First-principles data

| formula | space group | theory | remark | energy per atom referenced to the Amm2 atomic arrangement [meV/atom] |
|---|---|---|---|---|
| FeCoB2 | P1 | r²SCAN | doubtful: it includes the strain energy of another functional's geometry | 14.57 |